DFT results

| compound | space group | method | remark | result |
|---|---|---|---|---|
| In2AlAs3 | Imm2, no. 44 | PET-OMat-S+D3(BJ) (machine-learned potential) | - | volume of the unit cell (12 atoms) 317.1 Å³ |
| Ca2CrMoO8 | I-4m2, no. 119 | DFT-PBE | doubtful | volume of the unit cell 355.0 Å³; number of formula units Z 2 |
| KYMg2S4 | P-3m1, no. 164 | DFT-r2SCAN | - | volume of the unit cell (8 atoms) 195.1 Å³; volume per atom 24.39 Å³ |
| Al2GaB3N3P3 | P31m, no. 157 | DFT-PBE | - | volume of the unit cell 141.1 Å³; number of atoms in the cell 12; volume per atom 11.76 Å³ |
| Ca3AsO | Pm-3m, no. 221 | DFT-r2SCAN | - | volume of the unit cell (5 atoms) 101.9 Å³ |
| Si2GeC | Cm, no. 8 | DFT-PBEsol | - | volume of the unit cell (8 atoms) 105.3 Å³; volume per atom 13.16 Å³ |
| BaSb | P6_3/mmc, no. 194 | DFT-PBEsol | - | volume of the unit cell 163.7 Å³; number of atoms in the cell 4 |
| Nb | Im-3m, no. 229 | DFT-PBEsol | - | volume of the unit cell (2 atoms) 35.03 Å³ |
| SrGe6N8 | Imm2, no. 44 | MACE-MPA-0 (machine-learned potential) | - | volume of the unit cell (Z = 2) 423.8 Å³; volume per atom 14.13 Å³ |
| Bi2Tc2O7 | Ima2, no. 46 | DFT-r2SCAN | - | volume of the unit cell (Z = 4) 587.8 Å³ |
| MgZnSSe | P63mc | vdW-DF-C09 | - | volume of the unit cell (8 atoms) 185.0 Å³ |
| ScTiCuAl4Si | Pmm2, no. 25 | DFT-r2SCAN | - | volume of the unit cell (Z = 1) 122.3 Å³ |
| TiNb4Mo3 | Pmmm, no. 47 | DFT-r2SCAN | - | volume of the unit cell 134.6 Å³; number of atoms in the cell 8; volume per atom 16.83 Å³ |
| Cd2SeTe | R3m, no. 160 | revPBE | - | volume of the unit cell (hexagonal axes) 404.2 Å³; number of formula units Z 3; volume per atom 33.68 Å³ |
| 2H-MoS2 | P63/mmc | r2SCAN+rVV10 | - | volume of the unit cell 109.3 Å³; number of atoms in the cell 6; volume per atom 18.22 Å³ |
| HfZr3Ta2N6 | C2, no. 5 | DFT-r2SCAN | - | volume of the unit cell 275.0 Å³; number of formula units Z 2; volume per atom 11.46 Å³ |
| Pd5Ag4 | I4/mmm, no. 139 | DFT-r2SCAN | - | volume of the unit cell (Z = 2) 285.4 Å³ |
| CdSbP | I2_12_12_1, no. 24 | HSE06+D3 | - | volume of the unit cell 296.0 Å³; number of atoms in the cell 12 |
| MnFe2Pd4Ni5 | P4mm | DFT-PBEsol | - | volume of the unit cell (12 atoms) 147.2 Å³ |
| Ag4Au4Ga2Sb | C2/m, no. 12 | DFT (LDA) | - | volume of the unit cell 372.8 Å³; number of formula units Z 2 |
| HgIn4I2Cl2 | C2/m, no. 12 | r2SCAN+rVV10 | - | volume of the unit cell 588.4 Å³; number of atoms in the cell 18 |
| Fe3CrV4O16 | P2/m, no. 10 | r2SCAN+U | - | volume of the unit cell 283.9 Å³; number of formula units Z 1; volume per atom 11.83 Å³ |
| HfZrS2Te2 | P-3m1, no. 164 | r2SCAN+rVV10 | - | volume of the unit cell (6 atoms) 158.6 Å³ |
| SrBiO2Cl | P4/mmm | r2SCAN+rVV10 | - | volume of the unit cell 195.5 Å³; number of formula units Z 2 |